Calculated properties

compound; symmetry; system; method; remark; surface energy [J/m²]
InLa2Pd4Sn3; P-4m2; (112) facet, outermost layer PdSn, subsurface La2Pd2InSn; r2SCAN; -; 0.99
Co2In9Sr; P6/mmm; (21-31) facet, spin-paired calculation; r2SCAN; -; 0.78
BiCdP; C2; (130) facet; r2SCAN+rVV10; -; 0.56
Hf5N4; R-3m; (10-17) facet; r2SCAN; -; 1.68
LaTmSc2O6; Pmc21; (210) surface; r2SCAN; -; 1.49
Ba2Mg17; R-3m; (01-12) facet, outermost layer half a layer of Mg, subsurface Ba; r2SCAN; -; 0.77
Cu2Si2Yb; I4/mmm; (100) facet, thickness t = 3.9 Å; HISS; doubtful: it includes the strain energy of another functional's geometry; 1.38
ScIn5O8; R-3m; (01-12) surface; r2SCAN+rVV10; -; 0.90
HfRh3Zr2; Cmcm; (201) facet; r2SCAN+rVV10; -; 2.21
Au4In2Na; I4/mmm; (103) facet; r2SCAN; perhaps lowered by a distortion; 0.54
InKTe2; I4/mcm; (301) facet; r2SCAN+rVV10; -; 0.38
Nb4RhTa3; P4/mmm; (110) facet, thickness t = 9.2 Å; r2SCAN; -; 2.42
La3O6Sc; R-3; (0001) facet; r2SCAN; perhaps lowered by a distortion; 1.03
CFe2Mo3; P4_132; (100) facet; r2SCAN; -; 2.70
CaMg3; P6_3/mmc; (10-11) facet, thickness t = 3.9 Å; PET-OMAD-S (machine-learned potential); -; 0.68
F3LiMg; R3c; (10-17) facet; r2SCAN; -; 0.95
BLa3N2O3; Pnma; (101) facet, outermost layer LaN, subsurface O; r2SCAN; -; 1.16
NbV5; P-3m1; (10-10) facet, thickness t = 7.4 Å; r2SCAN; -; 2.77
SiTaZr; I4/mmm; (001) facet, thickness t = 7.3 Å; HSE03; doubtful: it includes the strain energy of another functional's geometry; 1.84
P2PrRu2; I4/mmm; (001) facet, outermost layer half a layer of Pr, subsurface P; r2SCAN; -; 1.09
pseudobrookite-type MgO5Ti2; -; (110) facet; r2SCAN; -; 0.88
triple perovskite Ba3CoNb2O9; -; (10-12) facet; r2SCAN; -; 1.09
Sb3AsS6; Pmc21; (012) surface; r2SCAN+rVV10; -; 0.29
AlGaNi; F-43m; (211) facet, spin-paired calculation; r2SCAN; -; 1.44
B11 CuTi; -; (100) facet, outermost layer half a layer of CuTi, subsurface CuTi; r2SCAN; -; 2.43
CuNiSr2; P6_3/mmc; (10-10) facet, thickness t = 10.8 Å; r2SCAN; -; 0.80
AsGeNi2Sr; I4mm; (105) facet, spin-paired calculation; r2SCAN; -; 0.89
SrSiO3; Pm-3m; (211) surface, ending in half a plane of O over SrSiO; r2SCAN; -; 0.52
ordered Ba0.25Sr0.75O; Pm-3m; (110) facet; r2SCAN; -; 0.76
MgSO4; Pnma; (110) surface, ending in O over O; r2SCAN; -; 0.64
AgMg2GaSe4; I-42m; (102) surface; r2SCAN; -; 0.47
HfN5Ti5; C2/m; (101) facet; r2SCAN; -; 1.71